PBEsol+DMFT run on CrB-type TiB finished: Sommerfeld coefficient γ = 2.690 mJ/(mol K²); vs observed: TiB (Pnma): Sommerfeld coefficient = 2.96 mJ/(mol K²)
r2SCAN meta-GGA run on AuSc4SiC2 (space group P-6m2, no. 187) finished: energy above the convex hull = 72 meV/atom, crystal binding energy relative to isolated atoms = 5.60 eV per atom, electronic DOS g(EF) = 0.51 per eV per atom, bare Sommerfeld coefficient = 9.60 mJ/(mol K²), density = 5.39 g cm⁻³, formation energy E_f calculated with spin–orbit coupling (SOC) = -0.669 eV per atom
PBEsol+DMFT run on NiCoIr2Zr2Hf2 (space group P-4m2, no. 115) finished: Sommerfeld coefficient γ = 29.008 mJ/(mol K²)
GGA-PBEsol run on scandium niobium boride Sc2NbB6 (space group P6/mmm, no. 191) finished: lowest zone-center optical phonon frequency (negative if imaginary) = 277.9 cm^-1, linear CTE α_avg (300 K) = 5.126 10⁻⁶/K, average Grüneisen parameter at room temperature = 1.329, heat capacity at room temperature under constant pressure = 140.22 J/(mol K), S_298.15 = 94.59 J/(mol K)
r2SCAN+U run on CrCoSbO6 (space group P42nm, no. 102) finished: heat capacity at constant volume (50 K) = 9.9 J/(mol K), heat capacity at constant volume (100 K) = 45.0 J/(mol K), heat capacity at constant volume (200 K) = 115.2 J/(mol K), heat capacity at constant volume (298 K) = 156.6 J/(mol K), heat capacity at constant volume (600 K) = 203.4 J/(mol K), heat capacity at constant volume (1000 K) = 216.0 J/(mol K)
r2SCAN meta-GGA run on Ti3Sn (space group Cmcm) finished: energy above the convex hull = 5 meV/atom, crystal binding energy relative to isolated atoms = 4.67 eV per atom, electronic DOS g(EF) = 0.71 per eV per atom, bare Sommerfeld coefficient = 6.72 mJ/(mol K²), density = 6.03 g cm⁻³, formation energy E_f calculated with spin–orbit coupling (SOC) = -0.338 eV per atom; vs observed: Ti3Sn (P63/mmc): density = 6 g/cm³
r2SCAN meta-GGA run on strontium gallium nitride Sr3Ga2N4 (space group C2/c, no. 15) finished: vibrational entropy at 50 K = 18.0 J/(mol K), vibrational entropy at 100 K = 63.0 J/(mol K), vibrational entropy at 200 K = 150.3 J/(mol K), vibrational entropy at 298 K = 219.6 J/(mol K), vibrational entropy at 600 K = 360.9 J/(mol K), vibrational entropy at 1000 K = 472.5 J/(mol K)
PBEsol+DMFT run on Pt7Ni4 (space group P-1) finished: Sommerfeld coefficient γ = 82.26 mJ/(mol K²)
PET-OMAD-S (machine-learned potential) run on calcium magnesium carbide Ca6Mg2C (space group Fm-3m, no. 225) finished: lowest zone-center optical phonon frequency (negative if imaginary) = 55.53 cm^-1, linear CTE α_avg (300 K) = 26.28 10⁻⁶/K, average Grüneisen parameter at room temperature = 1.482, heat capacity at room temperature under constant pressure = 217.44 J/(mol K), S_298.15 = 306.45 J/(mol K)
r2SCAN+rVV10 run on Ta3Se4S2 (space group P3m1, no. 156) finished: energy above the convex hull = 21 meV/atom, crystal binding energy relative to isolated atoms = 5.67 eV per atom, electronic DOS g(EF) = 0.45 per eV per atom, bare Sommerfeld coefficient = 9.54 mJ/(mol K²), density = 7.73 g cm⁻³, formation energy E_f calculated with spin–orbit coupling (SOC) = -1.007 eV per atom
r2SCAN meta-GGA run on Ta6MgC3S6 (space group C2/m, no. 12) finished: energy above the convex hull = 0.0 meV/atom, crystal binding energy relative to isolated atoms = 6.75 eV per atom, electronic DOS g(EF) = 0.23 per eV per atom, bare Sommerfeld coefficient = 8.5 mJ/(mol K²), density = 8.72 g cm⁻³, formation energy E_f calculated with spin–orbit coupling (SOC) = -1.121 eV per atom
r2SCAN+rVV10 run on barium copper zirconium selenide Ba2Cu2ZrSe5 (space group C2/m, no. 12) finished: heat capacity at constant volume (50 K) = 107 J/(mol K), heat capacity at constant volume (100 K) = 188 J/(mol K), heat capacity at constant volume (200 K) = 231 J/(mol K), heat capacity at constant volume (298 K) = 241 J/(mol K), heat capacity at constant volume (600 K) = 247 J/(mol K), heat capacity at constant volume (1000 K) = 249 J/(mol K)
r2SCAN meta-GGA run on Sc3NiZn (space group Cmcm) finished: energy above the convex hull = 61 meV/atom, crystal binding energy relative to isolated atoms = 3.95 eV per atom, electronic DOS g(EF) = 0.70 per eV per atom, bare Sommerfeld coefficient = 8.25 mJ/(mol K²), density = 4.62 g cm⁻³
r2SCAN+rVV10 run on amorphous Si93Sr7 oxide (remark: a learned potential made the glass; the cells have voids) finished: vibrational entropy S_vib at room temperature = 1.77 k_B per atom, energy of zero-point motion = 102 meV/atom
r2SCAN meta-GGA run on scandium niobium gallium carbide ScNbGaC (space group P-6m2, no. 187) finished: energy above the convex hull = 41 meV/atom, crystal binding energy relative to isolated atoms = 5.90 eV per atom, electronic DOS g(EF) = 0.32 per eV per atom, bare Sommerfeld coefficient = 2.96 mJ/(mol K²), density = 5.90 g cm⁻³
r2SCAN meta-GGA run on Sc-Ti compound ScTi5 (space group P-62m, no. 189) finished: energy above the convex hull = 49 meV/atom, crystal binding energy relative to isolated atoms = 4.53 eV per atom, electronic DOS g(EF) = 0.80 per eV per atom, bare Sommerfeld coefficient = 11.34 mJ/(mol K²), density = 4.30 g cm⁻³
r2SCAN meta-GGA run on Zr-Cr compound ZrCr2 (space group Cmcm, no. 63) finished: energy above the convex hull = 135 meV/atom, crystal binding energy relative to isolated atoms = 4.09 eV per atom, electronic DOS g(EF) = 0.72 per eV per atom, bare Sommerfeld coefficient = 5.10 mJ/(mol K²), density = 6.50 g cm⁻³; vs observed: ZrCr2 (phase not stated): density = 6.8 g/cm³
r2SCAN meta-GGA run on β-In2S3 finished: vibrational entropy at 50 K = 20.5 J/(mol K), vibrational entropy at 100 K = 56.0 J/(mol K), vibrational entropy at 200 K = 117.5 J/(mol K), vibrational entropy at 298 K = 161.5 J/(mol K), vibrational entropy at 600 K = 245.0 J/(mol K), vibrational entropy at 1000 K = 307.5 J/(mol K); vs observed: standard entropy = 163.6 J/(mol K) (298.15 K)
r2SCAN meta-GGA run on yttrium aluminum nitride YAl7N8 (space group Cm, no. 8) finished: heat capacity at constant volume (50 K) = 13 J/(mol K), heat capacity at constant volume (100 K) = 59 J/(mol K), heat capacity at constant volume (200 K) = 171 J/(mol K), heat capacity at constant volume (298 K) = 254 J/(mol K), heat capacity at constant volume (600 K) = 352 J/(mol K), heat capacity at constant volume (1000 K) = 381 J/(mol K)
r2SCAN+U+rVV10 run on cesium copper manganese bromide Cs3Cu2MnBr9 (space group P-3m1, no. 164) finished: energy above the convex hull = 32 meV/atom, electronic DOS g(EF) = 0.19 per eV per atom, bare Sommerfeld coefficient = 6.6 mJ/(mol K²), density = 5.02 g cm⁻³
r2SCAN meta-GGA run on ordered Sr0.5Ca0.5Pd (space group P4/mmm, no. 123) finished: energy above the convex hull = 67 meV/atom, crystal binding energy relative to isolated atoms = 3.59 eV per atom, electronic DOS g(EF) = 0.34 per eV per atom, bare Sommerfeld coefficient = 1.62 mJ/(mol K²), density = 6.03 g cm⁻³
r2SCAN+rVV10 run on strontium tin nitride Sr3SnN (space group P63/mmc, no. 194) finished: energy above the convex hull = 25 meV/atom, crystal binding energy relative to isolated atoms = 3.62 eV per atom, electronic DOS g(EF) = 0.59 per eV per atom, bare Sommerfeld coefficient = 6.95 mJ/(mol K²), density = 4.50 g cm⁻³, formation energy E_f calculated with spin–orbit coupling (SOC) = -0.806 eV per atom
r2SCAN meta-GGA run on BaMg2Si2 (space group P4/nmm) finished: energy above the convex hull = 24 meV/atom, crystal binding energy relative to isolated atoms = 3.34 eV per atom, electronic DOS g(EF) = 0.17 per eV per atom, bare Sommerfeld coefficient = 2.00 mJ/(mol K²), density = 3.34 g cm⁻³
r2SCAN meta-GGA run on Ti-Rh-Au-Al compound Ti2RhAuAl2 (space group P-6m2, no. 187) finished: energy above the convex hull = 57 meV/atom, crystal binding energy relative to isolated atoms = 4.91 eV per atom, electronic DOS g(EF) = 0.47 per eV per atom, bare Sommerfeld coefficient = 6.66 mJ/(mol K²), density = 7.99 g cm⁻³, formation energy E_f calculated with spin–orbit coupling (SOC) = -0.693 eV per atom
r2SCAN+rVV10 run on ThAg3I2Br6 (space group C2/m, no. 12) finished: energy above the convex hull = 58 meV/atom, crystal binding energy relative to isolated atoms = 3.26 eV per atom, electronic DOS g(EF) = 0.59 per eV per atom, bare Sommerfeld coefficient = 16.7 mJ/(mol K²), density = 5.71 g cm⁻³, formation energy E_f calculated with spin–orbit coupling (SOC) = -0.953 eV per atom
r2SCAN meta-GGA run on Y-Rh-Au compound Y4Rh3Au (space group P4/mmm, no. 123) finished: energy above the convex hull = 33 meV/atom, crystal binding energy relative to isolated atoms = 5.39 eV per atom, electronic DOS g(EF) = 0.59 per eV per atom, bare Sommerfeld coefficient = 11.04 mJ/(mol K²), density = 8.63 g cm⁻³, formation energy E_f calculated with spin–orbit coupling (SOC) = -0.868 eV per atom
r2SCAN meta-GGA run on lanthanum platinum aluminum silicide LaPt2Al4Si (space group P4/nmm, no. 129) finished: energy above the convex hull = 0.0 meV/atom, crystal binding energy relative to isolated atoms = 5.32 eV per atom, electronic DOS g(EF) = 0.38 per eV per atom, bare Sommerfeld coefficient = 7.12 mJ/(mol K²), density = 7.44 g cm⁻³, formation energy E_f calculated with spin–orbit coupling (SOC) = -1.021 eV per atom
GGA-PBEsol run on AlB2N2P (space group I-4m2, no. 119) finished: S_298.15 = 55.050 J/(mol K)
PBEsol+DMFT run on CdMoN2 (space group P63/mmc) finished: Sommerfeld coefficient γ = 0.444 mJ/(mol K²)
r2SCAN meta-GGA run on La-Mg-Ni compound La2MgNi2 (space group Immm, no. 71) finished: energy above the convex hull = 52 meV/atom, crystal binding energy relative to isolated atoms = 3.97 eV per atom, electronic DOS g(EF) = 0.85 per eV per atom, bare Sommerfeld coefficient = 10.00 mJ/(mol K²), density = 6.24 g cm⁻³
PBEsol+DMFT run on Zr3VN (space group C2/m) finished: Sommerfeld coefficient γ = 12.700 mJ/(mol K²)
r2SCAN+U run on CaV2O9P2 (space group Pnma, no. 62) finished: heat capacity at constant volume (50 K) = 29 J/(mol K), heat capacity at constant volume (100 K) = 90 J/(mol K), heat capacity at constant volume (200 K) = 179 J/(mol K), heat capacity at constant volume (298 K) = 232 J/(mol K), heat capacity at constant volume (600 K) = 305 J/(mol K), heat capacity at constant volume (1000 K) = 330 J/(mol K)